Simulation summary

HgZn3S2Se2 in Pm, +1% uniaxial strain along [100] by r²SCAN (remark: without LO-TO splitting) → highest zone-center phonon frequency 317 cm⁻¹
coesite (SiO2) in C2/c, +2.4% biaxial strain in the (100) plane, other dimensions held by r²SCAN → calculated band gap 6.22 eV [expt.: unstrained SiO2 (quartz, P3121): band gap = 9.0 eV (approximate)]